Formula  Space group  Case  Functional  Remark  Result
alpha-AlF3  R-3c  O on F's site  r²SCAN with HSE06 band edges  -  free-to-bound emission linewidth at 300 K (electron capture in charge state 0) 0.92 eV
CuAu-type In0.5Ga0.5P  -  chromium-on-gallium substitution (Cr(Ga))  HSE06  -  free-to-bound emission linewidth at 300 K (electron capture in charge state 0) 0.26 eV
Li4SeO5  C2/c  thulium-on-lithium substitution (Tm(Li)), frac. coords [0.11, 0.17, 0.44], Wyckoff symbol 8f  r²SCAN with HSE06 band edges  further charges may be stable  free-to-bound emission linewidth at 300 K (hole capture in charge state 0) 0.69 eV
CuBSe2  Pna21  fluorine-on-selenium substitution (F(Se)), 4a (0.11, 0.14, 0.61)  r²SCAN with HSE06 band edges  -  free-to-bound emission linewidth at 300 K (hole capture in charge state 0) 0.35 eV
SrYF5  C2/c  magnesium-on-yttrium substitution (Mg(Y))  r²SCAN with HSE06 band edges  further charges may be stable  free-to-bound emission linewidth at 300 K (electron capture in charge state 0) 1.00 eV
CaZrV2O8  I-4m2  fluorine-on-oxygen substitution (F(O)), lattice site 8i, frac. coords [0.32, 0, 0.06]  r²SCAN with HSE06 band edges  further charges may be stable  free-to-bound emission linewidth at 300 K (hole capture in charge state 0) 0.67 eV
Ga7BN8  Cm  boron-on-nitrogen antisite (B(N)), crystallographic site 4b, atomic coordinates (0.08, 0.28, 0.53)  r²SCAN with HSE06 band edges  further charges may be stable  free-to-bound emission linewidth at 300 K (hole capture in charge state -1) 0.42 eV
h-boron nitride  -  sulfur-on-nitrogen substitution (S(N))  r²SCAN+rVV10 with HSE06 band edges  -  free-to-bound emission linewidth at 300 K (hole capture in charge state 0) 0.58 eV
BaTaF7  Pa-3  yttrium-on-barium substitution (Y(Ba)), crystallographic site 4b, atomic coordinates (0.5, 0.5, 0.5)  r²SCAN with HSE06 band edges  further charges may be stable  free-to-bound emission linewidth at 300 K (hole capture in charge state 0) 0.72 eV
Li8N2Se  I41md  Se vacancy  r²SCAN with HSE06 band edges  further charges may be stable  free-to-bound emission linewidth at 300 K (hole capture in charge state 0) 0.44 eV
barium hexachloroplatinate(IV) (BaPtCl6)  C2/c  native chlorine interstitial (Cl(i))  r²SCAN+rVV10 with HSE06 band edges  -  free-to-bound emission linewidth at 300 K (hole capture in charge state -1) 0.50 eV
Dy2ZnS4  Pnma  lithium-on-zinc substitution (Li(Zn))  r²SCAN with HSE06 band edges  further charges may be stable  free-to-bound emission linewidth at 300 K (electron capture in charge state 0) 0.44 eV
Y2MoO3(SeO3)3  P-1  zirconium-on-yttrium substitution (Zr(Y)), lattice site 2i, frac. coords [0.2, 0.18, 0.17]  r²SCAN with HSE06 band edges  further charges may be stable  free-to-bound emission linewidth at 300 K (hole capture in charge state 0) 0.64 eV
Y3Al5O12 garnet  -  molybdenum-on-yttrium substitution (Mo(Y))  r²SCAN with HSE06 band edges  -  free-to-bound emission linewidth at 300 K (electron capture in charge state +2) 0.71 eV
α-aluminium oxide  R-3c  carbon-on-aluminum substitution (C(Al))  HSE06  -  free-to-bound emission linewidth at 300 K (hole capture in charge state 0) 1.09 eV
Sr2ScSbO6  P21/c  Sc vacancy  r²SCAN with HSE06 band edges  -  free-to-bound emission linewidth at 300 K (electron capture in charge state -2) 0.72 eV